{"compound": "Eu₂YMn", "space_group": "Pnma", "method": "PBE+U", "remark": "another spin order may be lower", "magnetic moment [μB/formula unit]": 12.17}
{"compound": "Ti₂Pt₃Zn", "space_group": "C2/m", "method": "SOGGA", "remark": "other calculations of this phase find no net moment", "total magnetic moment [μB/formula unit]": 0.52}
{"compound": "Ba₃MoO₆", "space_group": "P2₁/c", "method": "r²SCAN+U", "magnetic moment per formula unit [μB]": 0.00}
{"compound": "BiPoBr", "space_group": "R-3m", "method": "rev-vdW-DF2", "net magnetic moment per formula unit [μB]": 0.00}
{"compound": "CuAgBiF₈", "space_group": "Cm", "method": "HSE06+D3(BJ)", "remark": "another spin order may be lower", "total magnetic moment [μB/formula unit]": 1.00}
{"compound": "CaCe₂Os₃Si₃", "space_group": "P4/nmm", "method": "r²SCAN", "magnetic moment [μB/formula unit]": 0.00}
{"compound": "Al₇Sb₅Te₃", "space_group": "R3m", "method": "r²SCAN+rVV10", "magnetic moment [μB/formula unit]": 0.00}
{"compound": "V6BeSn", "space_group": "Pm-3", "method": "GGA-PBE", "magnetic moment per formula unit [μB]": 2.18}
{"compound": "BaNi5P3", "space_group": "Cmcm", "method": "r²SCAN", "magnetic moment per formula unit [μB]": 0.00}
{"compound": "La₁₅AgO₂₄", "space_group": "I4/m", "method": "r²SCAN", "magnetic moment per formula unit [μB]": 0.00}
{"compound": "FeNi₂Au", "space_group": "R-3m", "method": "optPBE-vdW", "remark": "another spin order may be lower", "magnetic moment [μB/formula unit]": 3.99}
{"compound": "half-Heusler HfCoBi", "space_group": "F-43m", "method": "r²SCAN+rVV10", "net moment [μB per formula unit]": 0.00}
{"compound": "KSrBiZrO6", "space_group": "F-43m", "method": "HSE", "total magnetic moment per formula unit [μB]": 0.00}
{"compound": "Ba₂MnCu₂", "space_group": "P3m1", "method": "r²SCAN+rVV10", "remark": "the magnetic order is undecided", "magnetic moment [μB/formula unit]": 4.2}
{"compound": "Ba₄SrFeSb₂O₁₂", "space_group": "I4/mmm", "method": "r²SCAN+U", "net magnetic moment [μB/formula unit]": 6.0}
{"compound": "Cd2AuGaO4", "space_group": "C2/m", "method": "r²SCAN", "total spin moment [μB per formula unit]": 0.00}